Calculated properties

Formula; Functional; Specific interface energy γi [J/m2]
Pt2Te3 on AlN(0001); r2SCAN; 2.03
ZrNi2Ga–Si(001) interface; r2SCAN; 0.22
PdSi–In2AsP(110) interface; r2SCAN; 0.64
Hf2Ga3 on GaN(0001); r2SCAN; 0.04
TaSn2 on Si(111); r2SCAN; 0.74
VB2–InAlAs2(001) interface; r2SCAN; 1.72
Mo2N–In2AsP(001) interface; r2SCAN; 0.76
BaSi on Si(001), with segregated Al; r2SCAN; 0.41